DFT results

Crystal  Symmetry  Case  Method  Remark  Defect formation energy E^f for a mid-gap Fermi level [eV]
alpha-Mg2V2O7  P21/c  V vacancy, site 4e at 0.36 0.74 0.03, in the growth that favours it most  r2SCAN with HSE06 band edges  further charges may be stable  4.98